Task: estimate the r²SCAN+U+rVV10 result for V3TeI4Br3 in P1.
Answer: in-plane hole effective mass 2.0 m0, valence band DOS mass 2.9 m0, N_v at 300 K 1.3e+20 cm^-3, splitting between the top valence band and the next same-spin band 0.01 eV and splitting between the highest spin-up and highest spin-down valence states 0.09 eV